Simulation summary

1. Sm₂OS₂ (P2₁/c): r2SCAN constant-volume heat capacity at 50 K 28.0 J/(mol K), constant-volume heat capacity at 100 K 64.5 J/(mol K), constant-volume heat capacity at 200 K 99.0 J/(mol K), constant-volume heat capacity at 298 K 111.5 J/(mol K), constant-volume heat capacity at 600 K 121.0 J/(mol K), constant-volume heat capacity at 1000 K 123.5 J/(mol K)
2. NiAs-type CrSe (P6₃/mmc): r2SCAN phonon entropy at 50 K 7.4 J/(mol K), phonon entropy at 100 K 25.6 J/(mol K), phonon entropy at 200 K 54.0 J/(mol K), phonon entropy at 298 K 72.8 J/(mol K), phonon entropy at 600 K 106.8 J/(mol K), phonon entropy at 1000 K 132.2 J/(mol K)
3. RuZn₇ (Fm3̄m): r2SCAN energy above the convex hull 57 meV atom⁻¹, cohesive energy of the solid 2.16 eV/atom, N(EF) 0.45 per eV per atom, unrenormalized Sommerfeld coefficient γ0 8.56 mJ/(mol K²), volumetric mass density 8.45 g/cm^3
4. RhPd₂Pt₆ (C2/m): r2SCAN energy above the convex hull 51 meV atom⁻¹, cohesive energy of the solid 5.29 eV/atom, N(EF) 1.17 per eV per atom, unrenormalized Sommerfeld coefficient γ0 24.84 mJ/(mol K²), volumetric mass density 18.02 g/cm^3, formation energy E_f calculated with spin–orbit coupling (SOC) 0.017 eV/atom